Calculated properties

According to DFT (r2SCAN), monoclinic Li2BiSbSe4 [P2/m] has a V_zz at the Bi nucleus of 3.96 ×10²¹ V/m², a η_Q(Bi) of 0.14, a Bi quadrupolar coupling magnitude of 40.4 MHz, a position of the highest-frequency peak in the bismuth NQR spectrum of 6.72 MHz, a V_zz at the Sb nucleus of 1.56 ×10²¹ V/m² and a η_Q(Sb) of 0.22. According to DFT (r2SCAN), tetragonal La2Pt4In3Ge [P-4m2] has a V_zz at the La nucleus of -1.02 ×10²¹ V/m², a La quadrupolar coupling magnitude of 5.08 MHz, a position of the highest-frequency peak in the lanthanum NQR spectrum of 0.983 MHz, a V_zz at the Ge nucleus of -3.20 ×10²¹ V/m² and a η_Q(Ge) of 0.00. At the DFT (r2SCAN) level, rhombohedral ordered ScSe0.5S0.5 [R3m] shows a V_zz at the Se nucleus of 2.65 ×10²¹ V/m², a η_Q(Se) of 0.00, a V_zz at the S nucleus of -0.95 ×10²¹ V/m², a η_Q(S) of 0.00, a S quadrupolar coupling magnitude of 1.59 MHz and a position of the highest-frequency peak in the sulfur NQR spectrum of 0.793 MHz. At the DFT (r2SCAN) level, tetragonal Zr2Co2Ir2ZnAl [P-4m2] shows a V_zz at the Co nucleus of -0.56 ×10²¹ V/m², a η_Q(Co) of 0.21, a Co quadrupolar coupling magnitude of 5.70 MHz, a position of the highest-frequency peak in the cobalt NQR spectrum of 1.22 MHz, a V_zz at the Zn nucleus of -0.27 ×10²¹ V/m² and a η_Q(Zn) of 0.71. At the r2SCAN+rVV10 level, cubic Cs2ZrI6 shows a V_zz at the Cs nucleus of 0.00 ×10²¹ V/m², a V_zz at the Zr nucleus of 0.00 ×10²¹ V/m², a V_zz at the I nucleus of 19.1 ×10²¹ V/m², a η_Q(I) of 0.00, an I quadrupolar coupling magnitude of 319 MHz and a position of the highest-frequency peak in the iodine NQR spectrum of 95.6 MHz. According to DFT (r2SCAN), tetragonal Ti3InAl2 [P4/mmm] has a V_zz at the In nucleus of -11.8 ×10²¹ V/m², a η_Q(In) of 0.00, an In quadrupolar coupling magnitude of 220 MHz, a position of the highest-frequency peak in the indium NQR spectrum of 36.7 MHz, a V_zz at the Al nucleus of -2.23 ×10²¹ V/m² and a η_Q(Al) of 0.00. At the DFT (r2SCAN) level, monoclinic MnFe3Ga2 [C2/c] shows a V_zz at the Mn nucleus of -0.81 ×10²¹ V/m², a η_Q(Mn) of 0.57, a Mn quadrupolar coupling magnitude of 6.49 MHz and a position of the highest-frequency peak in the manganese NQR spectrum of 1.85 MHz. According to DFT (r2SCAN), tetragonal GdYO2Te [I4mm] has a V_zz at the Gd nucleus of 13.6 ×10²¹ V/m², a η_Q(Gd) of 0.00, a Gd quadrupolar coupling magnitude of 417 MHz, a position of the highest-frequency peak in the gadolinium NQR spectrum of 209 MHz, a V_zz at the Y nucleus of 8.28 ×10²¹ V/m² and a η_Q(Y) of 0.00. At the DFT (r2SCAN) level, orthorhombic ScRh2Si [Cmcm] shows a V_zz at the Sc nucleus of -1.61 ×10²¹ V/m², a η_Q(Sc) of 0.27, a Sc quadrupolar coupling magnitude of 8.58 MHz, a position of the highest-frequency peak in the scandium NQR spectrum of 1.83 MHz, a V_zz at the Rh nucleus of 5.49 ×10²¹ V/m² and a η_Q(Rh) of 0.60. At the DFT (r2SCAN) level, orthorhombic LiDyO2 [Pnma] shows a V_zz at the Li nucleus of -0.26 ×10²¹ V/m², a η_Q(Li) of 0.11, a Li quadrupolar coupling magnitude of 0.249 MHz and a position of the highest-frequency peak in the lithium NQR spectrum of 0.125 MHz. According to DFT (r2SCAN), SrCuSi [P63/mmc] has a V_zz at the Sr nucleus of -4.08 ×10²¹ V/m², a η_Q(Sr) of 0.00, a Sr quadrupolar coupling magnitude of 30.1 MHz, a position of the highest-frequency peak in the strontium NQR spectrum of 5.01 MHz, a V_zz at the Cu nucleus of 2.30 ×10²¹ V/m² and a η_Q(Cu) of 0.00. According to DFT (r2SCAN), hexagonal TiNb4S8 [P6_3/mmc] has a V_zz at the Ti nucleus of -3.76 ×10²¹ V/m², a η_Q(Ti) of 0.01, a Ti quadrupolar coupling magnitude of 22.4 MHz and a position of the highest-frequency peak in the titanium NQR spectrum of 4.81 MHz. According to DFT (r2SCAN), Ba2Ga4AlGe3 [P-4m2] has a V_zz at the Ba nucleus of 1.66 ×10²¹ V/m², a η_Q(Ba) of 0.02, a Ba quadrupolar coupling magnitude of 9.45 MHz, a position of the highest-frequency peak in the barium NQR spectrum of 4.72 MHz, a V_zz at the Al nucleus of -1.62 ×10²¹ V/m² and a η_Q(Al) of 0.00. At the DFT (r2SCAN) level, cubic LaMn4Sb12 [Im-3] shows a V_zz at the La nucleus of -1.44 ×10²¹ V/m², a η_Q(La) of 0.84, a La quadrupolar coupling magnitude of 7.16 MHz, a position of the highest-frequency peak in the lanthanum NQR spectrum of 1.42 MHz, a V_zz at the Mn nucleus of 0.27 ×10²¹ V/m² and a η_Q(Mn) of 0.63. At the DFT (r2SCAN) level, orthorhombic La2RuGe3 [Fmmm] shows a V_zz at the Ru nucleus of 10.7 ×10²¹ V/m², a η_Q(Ru) of 0.18, a Ru quadrupolar coupling magnitude of 119 MHz and a position of the highest-frequency peak in the ruthenium NQR spectrum of 35.4 MHz. At the DFT (r2SCAN) level, monoclinic LaPtAu [C2/m] shows a V_zz at the La nucleus of 5.72 ×10²¹ V/m², a La quadrupolar coupling magnitude of 28.5 MHz and a position of the highest-frequency peak in the lanthanum NQR spectrum of 6.02 MHz. At the r2SCAN+rVV10 level, CsNaAl2Cl8 [R-3] shows a V_zz at the Cs nucleus of -0.66 ×10²¹ V/m², a η_Q(Cs) of 0.00, a Cs quadrupolar coupling magnitude of 0.055 MHz, a position of the highest-frequency peak in the cesium NQR spectrum of 0.012 MHz, a V_zz at the Na nucleus of -0.056 ×10²¹ V/m² and a η_Q(Na) of 0.00. At the DFT (r2SCAN) level, hexagonal Sc8CoAl3 [P6_3mc] shows a V_zz at the Co nucleus of 1.09 ×10²¹ V/m², a η_Q(Co) of 0.00, a Co quadrupolar coupling magnitude of 11.1 MHz, a position of the highest-frequency peak in the cobalt NQR spectrum of 2.37 MHz, a V_zz at the Al nucleus of 1.09 ×10²¹ V/m² and a η_Q(Al) of 0.47. At the DFT (r2SCAN) level, orthorhombic NbCrP [Pnma] shows a V_zz at the Nb nucleus of -3.29 ×10²¹ V/m², a η_Q(Nb) of 0.61, a Nb quadrupolar coupling magnitude of 25.5 MHz, a position of the highest-frequency peak in the niobium NQR spectrum of 4.11 MHz, a V_zz at the Cr nucleus of 1.70 ×10²¹ V/m² and a η_Q(Cr) of 0.17. At the r2SCAN+rVV10 level, rhombohedral Tl4Y3PaTe8 [R-3m] shows a V_zz at the Y nucleus of -0.59 ×10²¹ V/m² and a η_Q(Y) of 0.10. According to DFT (r2SCAN), hexagonal SrRh3Sn2 [P6/mmm] has a V_zz at the Sn nucleus of -14.9 ×10²¹ V/m² and a η_Q(Sn) of 0.00. At the DFT (r2SCAN) level, tetragonal Hf2Rh4Pd2B [I4/mmm] shows a V_zz at the Hf nucleus of -3.10 ×10²¹ V/m², a η_Q(Hf) of 0.00, a Hf quadrupolar coupling magnitude of 252 MHz, a position of the highest-frequency peak in the hafnium NQR spectrum of 54.0 MHz, a V_zz at the Pd nucleus of -3.58 ×10²¹ V/m² and a η_Q(Pd) of 0.00. According to DFT (r2SCAN), orthorhombic Cu3TaSe2S2 [Cmm2] has a V_zz at the Ta nucleus of 2.58 ×10²¹ V/m², a η_Q(Ta) of 0.65, a Ta quadrupolar coupling magnitude of 198 MHz, a position of the highest-frequency peak in the tantalum NQR spectrum of 40.4 MHz, a V_zz at the Se nucleus of -7.40 ×10²¹ V/m² and a η_Q(Se) of 0.14. At the DFT (r2SCAN) level, monoclinic La2AlSn2 [C2/m] shows a V_zz at the Al nucleus of -0.90 ×10²¹ V/m², a η_Q(Al) of 0.37, an Al quadrupolar coupling magnitude of 3.18 MHz and a position of the highest-frequency peak in the aluminum NQR spectrum of 0.930 MHz.